First-principles data

Compound  Symmetry  Functional  Remark  Result
lead titanium oxide PbTiO4  I4_1md  r2SCAN+SOC  -  conductivity-to-relaxation-time ratio (undoped, a direction, 900 K) 0.00046 ×10¹⁸ per Ω m s; intrinsic σ/τ along c at 900 K 0.00084 ×10¹⁸ per Ω m s
barium germanide Ba2Ge  Pnma  HSE06+SOC  -  intrinsic σ/τ at room temperature 0.0019 ×10¹⁸ per Ω m s; intrinsic σ/τ at 600 K 0.12 ×10¹⁸ per Ω m s; intrinsic σ/τ at 900 K 0.64 ×10¹⁸ per Ω m s
TlPbI3  Cmcm  r2SCAN+SOC  -  intrinsic σ/τ at 900 K 0.00017 ×10¹⁸ per Ω m s
MgPTe3  C2/m  r2SCAN+SOC  The undoped crystal's own electrons and holes change the coefficient by 10 μV/K or more up to 10¹⁸ per cm³ at 900 K, and the second set's often at heavier doping and lower temperature too. Those values hang on the gap, and on giving electrons and holes the same relaxation time. r2SCAN usually makes a gap too narrow. HSE06 gives these bands a gap of 1.44 eV  intrinsic σ/τ along the most conductive axis at 600 K 0.00051 ×10¹⁸ per Ω m s; intrinsic σ/τ along the most conductive axis at 900 K 0.027 ×10¹⁸ per Ω m s; second-largest eigenvalue of the σ/τ tensor at zero doping and 600 K 0.00041 ×10¹⁸ per Ω m s; second-largest eigenvalue of the σ/τ tensor at zero doping and 900 K 0.024 ×10¹⁸ per Ω m s; undoped σ/τ along the least conducting axis at 600 K 0.00016 ×10¹⁸ per Ω m s; undoped σ/τ along the least conducting axis at 900 K 0.0073 ×10¹⁸ per Ω m s
strontium calcium bismuth selenide Sr2Ca2Bi2Se  I4/mmm  HSE06+SOC  -  intrinsic σ/τ at room temperature 5e-05 ×10¹⁸ per Ω m s; intrinsic σ/τ at 900 K 0.14 ×10¹⁸ per Ω m s
anti-Ruddlesden–Popper Ca4Bi2O  -  r2SCAN+SOC  The undoped crystal's own electrons and holes change the coefficient by 10 μV/K or more up to 10¹⁸ per cm³ at 900 K, and the second set's often at heavier doping and lower temperature too. Those values hang on the gap, and on giving electrons and holes the same relaxation time. r2SCAN usually makes a gap too narrow. HSE06 gives these bands a gap of 0.87 eV  conductivity-to-relaxation-time ratio (undoped, a direction, 300 K) 4.1e-06 ×10¹⁸ per Ω m s; conductivity-to-relaxation-time ratio (undoped, a direction, 600 K) 0.0068 ×10¹⁸ per Ω m s; conductivity-to-relaxation-time ratio (undoped, a direction, 900 K) 0.10 ×10¹⁸ per Ω m s; intrinsic σ/τ along c at room temperature 1.4e-06 ×10¹⁸ per Ω m s; intrinsic σ/τ along c at 600 K 0.0027 ×10¹⁸ per Ω m s; intrinsic σ/τ along c at 900 K 0.042 ×10¹⁸ per Ω m s
thulium nickel arsenide Tm2NiAs2  P6_3/mmc  r2SCAN+SOC  The undoped crystal's own electrons and holes change the coefficient by 10 μV/K or more up to 10²¹ per cm³ at 300 K, up to 10²¹ at 600 K and up to 10²¹ at 900 K, and the second set's often at heavier doping and lower temperature too. Those values, of which some even have their sign reversed, hang on the overlap, and on giving electrons and holes the same relaxation time. r2SCAN can close a real gap. In the DFT code and without spin-orbit coupling, HSE06 gives these bands no gap  intrinsic σ/τ at room temperature 88 ×10¹⁸ per Ω m s; intrinsic σ/τ at 600 K 92 ×10¹⁸ per Ω m s; intrinsic σ/τ at 900 K 96 ×10¹⁸ per Ω m s
Sr2Bi2O2S3  C2/m  r2SCAN+SOC  -  intrinsic σ/τ along the most conductive axis at 900 K 0.0045 ×10¹⁸ per Ω m s; second-largest eigenvalue of the σ/τ tensor at zero doping and 900 K 0.0027 ×10¹⁸ per Ω m s; undoped σ/τ along the least conducting axis at 900 K 0.00051 ×10¹⁸ per Ω m s
barium rhodium silicide BaRh2Si9  C2/c  r2SCAN+SOC  The undoped crystal's own electrons and holes change the coefficient by 10 μV/K or more up to 10¹⁹ per cm³ at 300 K, up to 10²⁰ at 600 K and up to 10²⁰ at 900 K, and the second set's often at heavier doping and lower temperature too. Those values hang on the gap, and on giving electrons and holes the same relaxation time. HSE06 gives these bands a gap of 0.33 eV  intrinsic σ/τ along the most conductive axis at room temperature 0.42 ×10¹⁸ per Ω m s; intrinsic σ/τ along the most conductive axis at 600 K 3.7 ×10¹⁸ per Ω m s; intrinsic σ/τ along the most conductive axis at 900 K 8.3 ×10¹⁸ per Ω m s; second-largest eigenvalue of the σ/τ tensor at zero doping and 300 K 0.14 ×10¹⁸ per Ω m s; second-largest eigenvalue of the σ/τ tensor at zero doping and 600 K 1.8 ×10¹⁸ per Ω m s; second-largest eigenvalue of the σ/τ tensor at zero doping and 900 K 5.6 ×10¹⁸ per Ω m s
Cu2SiSeS2  Imm2  r2SCAN+SOC  The undoped crystal's own electrons and holes change the coefficient by 10 μV/K or more up to 10¹⁹ per cm³ at 600 K and up to 10²⁰ at 900 K, and the second set's often at heavier doping and lower temperature too. Those values, of which some even have their sign reversed, hang on the gap, and on giving electrons and holes the same relaxation time. r2SCAN usually makes a gap too narrow. HSE06 gives these bands a gap of 1.26 eV  intrinsic σ/τ at room temperature 0.00026 ×10¹⁸ per Ω m s; intrinsic σ/τ at 600 K 0.090 ×10¹⁸ per Ω m s; intrinsic σ/τ at 900 K 0.78 ×10¹⁸ per Ω m s
zinc gold oxide ZnAu2O4  I4_1/a  r2SCAN+SOC  -  intrinsic σ/τ at 900 K 0.0013 ×10¹⁸ per Ω m s
rhodium selenide Rh2Se3  Pbcn  r2SCAN+SOC  The undoped crystal's own electrons and holes change the coefficient by 10 μV/K or more up to 10²⁰ per cm³ at 300 K, up to 10²⁰ at 600 K and up to 10²¹ at 900 K, and the second set's often at heavier doping and lower temperature too. Those values, of which some even have their sign reversed, hang on the overlap, and on giving electrons and holes the same relaxation time. r2SCAN can close a real gap. HSE06 gives these bands a gap of 0.20 eV  conductivity-to-relaxation-time ratio (undoped, a direction, 300 K) 8.0 ×10¹⁸ per Ω m s; conductivity-to-relaxation-time ratio (undoped, a direction, 600 K) 10 ×10¹⁸ per Ω m s; conductivity-to-relaxation-time ratio (undoped, a direction, 900 K) 14 ×10¹⁸ per Ω m s; σ_b/τ (undoped, 300 K) 5.1 ×10¹⁸ per Ω m s; σ_b/τ (undoped, 600 K) 7.2 ×10¹⁸ per Ω m s; σ_b/τ (undoped, 900 K) 11 ×10¹⁸ per Ω m s
barium phosphide BaP8  P-1  HSE06+SOC  -  intrinsic σ/τ at 900 K 0.0012 ×10¹⁸ per Ω m s
alpha-GeSe  Pnma  r2SCAN+SOC  The undoped crystal's own electrons and holes change the coefficient by 10 μV/K or more up to 10¹⁸ per cm³ at 900 K, and the second set's often at heavier doping and lower temperature too. Those values hang on the gap, and on giving electrons and holes the same relaxation time. r2SCAN usually makes a gap too narrow. HSE06 gives these bands a gap of 1.34 eV  intrinsic σ/τ at 600 K 0.00045 ×10¹⁸ per Ω m s; intrinsic σ/τ at 900 K 0.026 ×10¹⁸ per Ω m s
ZrCuSiP  P4/nmm  r2SCAN+SOC  The undoped crystal's own electrons and holes change the coefficient by 10 μV/K or more up to 10²¹ per cm³ at 300 K, up to 10²¹ at 600 K and up to 10²¹ at 900 K, and the second set's often at heavier doping and lower temperature too. Those values, of which some even have their sign reversed, hang on the overlap, and on giving electrons and holes the same relaxation time. r2SCAN can close a real gap. HSE06 gives these bands no gap  conductivity-to-relaxation-time ratio (undoped, a direction, 300 K) 280 ×10¹⁸ per Ω m s; conductivity-to-relaxation-time ratio (undoped, a direction, 600 K) 270 ×10¹⁸ per Ω m s; conductivity-to-relaxation-time ratio (undoped, a direction, 900 K) 260 ×10¹⁸ per Ω m s; intrinsic σ/τ along c at room temperature 98 ×10¹⁸ per Ω m s; intrinsic σ/τ along c at 600 K 99 ×10¹⁸ per Ω m s; intrinsic σ/τ along c at 900 K 100 ×10¹⁸ per Ω m s
SeS2  P1  r2SCAN+SOC  -  intrinsic σ/τ along the most conductive axis at 900 K 0.00036 ×10¹⁸ per Ω m s; second-largest eigenvalue of the σ/τ tensor at zero doping and 900 K 0.00016 ×10¹⁸ per Ω m s; undoped σ/τ along the least conducting axis at 900 K 5e-05 ×10¹⁸ per Ω m s